Simulation summary

1. Mo9Pt2Ag in P2/m: PBEsol density of states within about 0.4 eV of the Fermi level 0.784 states/eV per atom
2. bismuth indate in Pna2₁, no. 33: r²SCAN refractive indices for light polarised (along a) 2.343, refractive indices for light polarised (along b) 2.373, refractive indices for light polarised (along c) 2.280